Calculated properties

According to DFT (r2SCAN), rhombohedral CeHO in R-3m has a splitting between the top valence band and the next same-spin band of 0.02 eV.
At the r²SCAN+rVV10 level, trigonal PaTlRbBr<sub>6</sub> in P-31c shows a splitting between the top valence band and the next same-spin band of 0.00 eV and an energy separation between the spin-up and spin-down valence-band maxima of 1.86 eV.
According to r²SCAN+U, orthorhombic ytterbium orthochromite in Pnma has a splitting between the top valence band and the next same-spin band of 0.00 eV.
According to DFT (r2SCAN), orthorhombic Ta<sub>3</sub>GdO<sub>9</sub> in Pnma has a splitting between the top valence band and the next same-spin band of 0.04 eV.
According to DFT (r2SCAN), trigonal YGdCF<sub>2</sub> in P3m1 has a splitting between the top valence band and the next same-spin band of 0.00 eV.
At the r²SCAN+U+rVV10 level, trigonal ordered Cs<sub>1.5</sub>Rb<sub>0.5</sub>CoCl<sub>4</sub> in P-3m1 shows a splitting between the top valence band and the next same-spin band of 0.00 eV.
According to r²SCAN+U, pyrochlore cerium(III) zirconate has a splitting between the top valence band and the next same-spin band of 0.00 eV and an energy separation between the spin-up and spin-down valence-band maxima of 2.61 eV.
According to DFT (r2SCAN), GdHS in P63/mmc has a splitting between the top valence band and the next same-spin band of 0.46 eV.
At the r²SCAN+U level, Ni2GaO2(BO3) in Pbam shows a splitting between the top valence band and the next same-spin band of 0.16 eV.
At the r²SCAN+U level, BaNi2(AsO4)2 in R-3 shows a splitting between the top valence band and the next same-spin band of 0.04 eV.
According to r²SCAN+rVV10, monoclinic PuLi<sub>2</sub>Rb<sub>2</sub>Se<sub>4</sub> in C2/m has a splitting between the top valence band and the next same-spin band of 0.12 eV.
According to DFT (r2SCAN), triclinic CrDy<sub>6</sub>Si<sub>2</sub>S<sub>14</sub> in P1 has a splitting between the top valence band and the next same-spin band of 1.27 eV.
According to r²SCAN+U, MnCr2Ti3(PO4)6 in P1 has a splitting between the top valence band and the next same-spin band of 0.41 eV.
According to DFT (r2SCAN), triclinic Tc<sub>2</sub>La<sub>2</sub>O<sub>9</sub> in P-1 has a splitting between the top valence band and the next same-spin band of 0.00 eV.
According to r²SCAN+U+rVV10, (NH4)2MnCl6 in I4/m has a splitting between the top valence band and the next same-spin band of 0.00 eV.
According to DFT (r2SCAN), orthorhombic VPaLiS<sub>4</sub> in Imma has a splitting between the top valence band and the next same-spin band of 0.06 eV.
At the r²SCAN+rVV10 level, monoclinic Gd<sub>4</sub>Te<sub>3</sub>Se<sub>4</sub> in C2/m shows a splitting between the top valence band and the next same-spin band of 0.03 eV.
At the r²SCAN+U level, orthorhombic ScFeO<sub>3</sub> in Pnma shows a splitting between the top valence band and the next same-spin band of 0.00 eV.
At the r²SCAN+U level, alpha-MnB<sub>2</sub>O<sub>4</sub> shows a splitting between the top valence band and the next same-spin band of 0.01 eV.
According to r²SCAN+U, triclinic ZnCo(HPO<sub>3</sub>)<sub>2</sub>·5H<sub>2</sub>O in P-1 has a splitting between the top valence band and the next same-spin band of 0.00 eV and an energy separation between the spin-up and spin-down valence-band maxima of 0.46 eV.
According to r²SCAN+U, orthorhombic Ni<sub>11</sub>Zn<sub>2</sub>O<sub>13</sub> in Immm has a splitting between the top valence band and the next same-spin band of 0.00 eV.
According to r²SCAN+U, tetragonal UYLi<sub>2</sub>F<sub>8</sub> in I-4 has a splitting between the top valence band and the next same-spin band of 0.00 eV.
At the DFT (r2SCAN) level, monoclinic GdK<sub>3</sub>F<sub>6</sub> in P2<sub>1</sub>/c shows a splitting between the top valence band and the next same-spin band of 0.00 eV and an energy separation between the spin-up and spin-down valence-band maxima of 0.84 eV.
At the DFT (r2SCAN) level, monoclinic Mn<sub>3</sub>Sr<sub>8</sub>N<sub>9</sub> in P2<sub>1</sub>/c shows a splitting between the top valence band and the next same-spin band of 0.00 eV.